Calculated properties

Compound  Symmetry  Functional  Result
TbIG (Tb₃Fe₅O₁₂)  -  r²SCAN+U  conventional cell volume (160 atoms) 1914 Å³
Ti4RhPd3  P4/mmm  r2SCAN  volume of the unit cell (8 atoms) 122.3 Å³; volume per atom 15.29 Å³
Sr₂YSnN₃  P2₁/m, monoclinic  r2SCAN  unit cell volume (14 atoms) 270.5 Å³; volume per atom 19.32 Å³
LiInSn₂O₆  R3, rhombohedral  SevenNet-0+D3(BJ) (machine-learned potential)  cell volume (hexagonal axes) 356.8 Å³; number of atoms in the cell 30
Mn₂FeCr₃O₈  R3̄m, rhombohedral  r²SCAN+U  cell volume V (hexagonal axes, 42 atoms) 455.7 Å³
MoTe₂  P6̄m2, hexagonal  r²SCAN+rVV10  conventional cell volume (Z = 3) 239.0 Å³
Li₂AgP  P6₃/mmc, hexagonal  r²SCAN+rVV10  volume of the unit cell (8 atoms) 133.0 Å³
Co2WSi3  P-4m2  r2SCAN  unit cell volume 80.38 Å³; number of atoms in the cell 6
AgGaSeSO8  Cm  PBEsol  unit cell volume 311.3 Å³; number of formula units Z 2
Nb₂MoGa₂  P4/mbm, tetragonal  PET-OMAD-S (machine-learned potential)  unit-cell volume 158.5 Å³; number of formula units Z 2; volume per atom 15.85 Å³
Ta₂Ti₂WRu₃  P4mm, tetragonal  PBEsol  cell volume V 121.3 Å³; number of atoms in the cell 8; volume per atom 15.16 Å³
rock-salt PrP  -  MACE-MPA-0 (machine-learned potential)  volume of the unit cell 210.3 Å³; number of atoms in the cell 8; volume per atom 26.29 Å³
CaCoSi2O6  C2/c  r2SCAN  cell volume (40 atoms) 439.8 Å³; volume per atom 10.99 Å³
Mn3FeP4  Pm  PBE  unit cell volume 94.34 Å³; number of atoms in the cell 8
AgScS₂  R3m, rhombohedral  r²SCAN+rVV10  unit cell volume (hexagonal axes) 246.7 Å³; number of formula units Z 3; volume per atom 20.56 Å³
cubic Y₂O₃  -  PBEsol  unit-cell volume 1172 Å³; number of atoms in the cell 80